Computed values

At the PET-MAD-S 1.6 (machine-learned potential) level, rhombohedral CsC₂N₂Br (R3̄m, no. 166) shows a volume of the unit cell (hexagonal axes) of 578.6 Å³ and a number of atoms in the cell of 18.
At the PET-OMAD-S (machine-learned potential) level, orthorhombic ordered Sc₀.₅Al₀.₅YN₂ (Cmmm, no. 65) shows a volume of the unit cell of 197.8 Å³ and a number of atoms in the cell of 16.
According to vdW-DF, tetragonal NbNi₂Al₃ (P4/mmm, no. 123) has a unit-cell volume of 84.96 Å³, a number of formula units Z of 1 and a volume per atom of 14.16 Å³.
At the LDA level, trigonal Al₂NP (P3m1, no. 156) shows a unit cell volume (Z = 1) of 58.33 Å³.
According to r²SCAN+SOC, Hf4Bi5Sb3 (Fmm2) has a unit cell volume (48 atoms) of 1244 Å³ and a volume per atom of 25.91 Å³.
According to PBEsol, rhombohedral VCrO₂ (R3̄m, no. 166) (remark: not the ground state) has a unit cell volume (hexagonal axes) of 121.2 Å³, a number of formula units Z of 3 and a volume per atom of 10.10 Å³.
At the PBEsol level, monoclinic Sn₆CSe₂ (C2/m, no. 12) shows a cell volume V of 425.7 Å³ and a number of atoms in the cell of 18.
According to r²SCAN+rVV10, monoclinic Tl₃Tm₂YS₆ (C2/m, no. 12) has a unit cell volume of 604.6 Å³, a number of formula units Z of 2 and a volume per atom of 25.19 Å³.
According to r²SCAN, rhombohedral Ti₆Pt₂CN (R3̄, no. 148) has a unit-cell volume (hexagonal axes) of 416.7 Å³ and a number of atoms in the cell of 30.
According to r²SCAN, hexagonal DyAgGe (P6̄2m, no. 189) has a unit cell volume (Z = 3) of 184.2 Å³.
At the r²SCAN+U+rVV10 level, trigonal TlSrMnBr₆ (P3̄, no. 147) shows a unit-cell volume of 590.0 Å³, a number of formula units Z of 2 and a volume per atom of 32.78 Å³.
At the r²SCAN+rVV10 level, orthorhombic BeIrSbSe₂ (Pca2₁, no. 29) shows a volume of the unit cell (20 atoms) of 376.8 Å³ and a volume per atom of 18.84 Å³.